- GaY3O6 (#36): r2SCAN shifted to the HSE06 gap refractive index at long wavelengths 1.91, electronic permittivity 3.63, refractive index at 589 nm 1.93, birefringence at long wavelengths 0.032, birefringence at 589 nm 0.034, Abbe number 46
- LiPbYCl6 (P-31c): r2SCAN+rVV10 shifted to the HSE06 gap refractive index at long wavelengths 1.87, electronic permittivity 3.50, refractive index at 589 nm 1.92, birefringence at long wavelengths 0.007, birefringence at 589 nm 0.006, Abbe number 27
- ZnMgTe2 (#31): r2SCAN+rVV10 shifted to the HSE06 gap refractive index at long wavelengths 2.49, electronic permittivity 6.20, refractive index at 589 nm 2.69, birefringence at long wavelengths 0.015, birefringence at 589 nm 0.032, onset of direct absorption at 1 per μm 2.76 eV
- Am2SrBaO6 (#11): r2SCAN shifted to the HSE06 gap refractive index at long wavelengths 2.29, electronic permittivity 5.26, refractive index at 589 nm 2.54, birefringence at long wavelengths 0.381, birefringence at 589 nm 0.676, onset of direct absorption at 1 per μm 2.79 eV